Computed values

crystal & space group & functional & result \\
\hline
ordered Ga0.5Al0.5N & R3m, No. 160 & r2SCAN meta-GGA & unit cell volume (hexagonal axes) 141.0 Å³; number of atoms in the cell 12 \\
cubic CoO & Fm-3m, No. 225 & PET-OMat-S (machine-learned potential) & unit cell volume (8 atoms) 78.93 Å³ \\
magnesium scandium carbide MgSc2C2 & P-3m1, No. 164 & r2SCAN meta-GGA & volume of the conventional unit cell 67.15 Å³; number of formula units Z 1 \\
potassium sodium aluminum silicide KNaAl2Si2 & P4mm, No. 99 & DFT-LDA & unit-cell volume 131.4 Å³; number of formula units Z 1; volume per atom 21.91 Å³ \\